Simulation summary

With r²SCAN+U+rVV10, we obtain for Cr(OH)F2·H2O [P2_1, #4] a unit cell volume of 144.3 Å³, a number of atoms in the cell of 16 and a volume per atom of 9.020 Å³. Calculations on Li15Mn7SbO24 [C2] with r²SCAN+U yield a unit cell volume (94 atoms) of 807.5 Å³. With PBE+D3(BJ), we obtain for K5Sr2As3 [I4/mmm] a unit cell volume (20 atoms) of 697.7 Å³. With PBE, we obtain for GeSi2O6 [C222, #21] a unit cell volume of 267.3 Å³ and a number of formula units Z of 2. Calculations on TlSr4Al2O9 [I4/mmm, #139] with r²SCAN yield a unit cell volume of 421.4 Å³ and a number of atoms in the cell of 32. With r²SCAN, we obtain for CoRuSi2 [P21] a unit cell volume of 96.08 Å³, a number of formula units Z of 2 and a volume per atom of 12.01 Å³. With HSEsol+SOC, we obtain for Cr4Mg [I4/m, #87] a unit cell volume of 119.8 Å³ and a number of formula units Z of 2. With r²SCAN, we obtain for Rb2BaSiO4 [P213] a unit cell volume of 575.0 Å³ and a number of formula units Z of 4. With r²SCAN, we obtain for Ba3Ag3In8 [C2/m, #12] a unit cell volume (Z = 2) of 777.3 Å³. Calculations on ScRu4Sn6 [I-42m, #121] with PBEsol yield a unit cell volume (22 atoms) of 448.2 Å³. With PET-MAD-S 1.6 (machine-learned potential), we obtain for HfTiN [P4/nmm, #129] a unit cell volume of 81.07 Å³ and a number of formula units Z of 2. Calculations on Sn3CGe2 [I-4m2, #119] with PBE yield a unit cell volume of 299.3 Å³, a number of atoms in the cell of 12 and a volume per atom of 24.94 Å³.